Zr5Ru (Cmmm) | SG4 | unit cell volume (Z = 2): 246.5 Å³ | volume per atom: 20.54 Å³